Computed values

tetragonal BaCa2Pt2 (I4/mmm) by r2SCAN => unscreened plasma energy of free electrons 2.65 eV, least unscreened plasma energy over polarisations 2.40 eV, lowest plasmon 6.57 eV, sunlight absorbed by an opaque piece 52 %, daylight through a 10 nm film 46 %, width of hyperbolic range 0.00 eV
monoclinic Sc6CS5 (C2/m) by r2SCAN => unscreened plasma energy of free electrons 4.00 eV, least unscreened plasma energy over polarisations 3.83 eV, lowest plasmon 11.87 eV, plasmonic quality −ε1/ε2 at 633 nm 0.26, sunlight absorbed by an opaque piece 52 %, daylight through a 10 nm film 75 %
monoclinic RbSn4S8 (C2/m) by r²SCAN+rVV10 => unscreened plasma energy of free electrons 2.23 eV, least unscreened plasma energy over polarisations 0.13 eV, lowest plasmon 1.13 eV, interband onset 2.87 eV, width of clear window above plasmon 1.74 eV, sunlight absorbed by an opaque piece 78 %
YAuZn4 (P-6m2) by r2SCAN => unscreened plasma energy of free electrons 5.03 eV, least unscreened plasma energy over polarisations 4.64 eV, lowest plasmon 11.46 eV, plasmonic quality −ε1/ε2 at 633 nm 0.18, sunlight absorbed by an opaque piece 38 %, daylight through a 10 nm film 28 %
hexagonal YbHg3 (P63/mmc) by r2SCAN => unscreened plasma energy of free electrons 5.41 eV, lowest plasmon 9.47 eV, plasmonic quality −ε1/ε2 at 633 nm 0.56, sunlight absorbed by an opaque piece 24 %, daylight through a 10 nm film 25 %, width of hyperbolic range 0.00 eV
orthorhombic Sr4InGe3 (Pmm2) by r2SCAN => unscreened plasma energy of free electrons 2.26 eV, least unscreened plasma energy over polarisations 0.58 eV, lowest plasmon 11.53 eV, sunlight absorbed by an opaque piece 59 %, daylight through a 10 nm film 29 %, width of hyperbolic range 0.60 eV
Ca2LaIn9 (P4/mmm) by r2SCAN => unscreened plasma energy of free electrons 5.86 eV, least unscreened plasma energy over polarisations 5.50 eV, lowest plasmon 11.62 eV, plasmonic quality −ε1/ε2 at 633 nm 1.4, sunlight absorbed by an opaque piece 21 %, daylight through a 10 nm film 22 %
monoclinic Sc5CSe5 (C2/m) by r2SCAN => unscreened plasma energy of free electrons 2.63 eV, least unscreened plasma energy over polarisations 2.34 eV, lowest plasmon 1.01 eV, width of clear window above plasmon 0.65 eV, sunlight absorbed by an opaque piece 69 %, daylight through a 10 nm film 52 %